Computed values

* wurtzite InAs (P63mc): r²SCAN+rVV10 energy of formation -0.4 eV per atom [measured: InAs (F-43m): formation enthalpy = -58.6 kJ/mol (298 K)]
* TiMo2Ga2 (P4/mbm), (100) surface, 16.7 Å film: HSE06 (remark: doubtful: it includes the strain energy of another functional's geometry) surface energy 2.9 J/m²
* Ba$_2$LaAu (P4mm): r2SCAN density of states within about 0.4 eV of the Fermi level 1.197 states/eV per atom
* YTa2N4 (Cmcm): r2SCAN field gradient Vzz (Y) 8.64 ×10²¹ V/m², field gradient's asymmetry (Y) 0.46, field gradient Vzz (Ta) -15.3 ×10²¹ V/m², field gradient's asymmetry (Ta) 0.07, quadrupole coupling size (Ta) 1176 MHz, highest NQR line (Ta) 252 MHz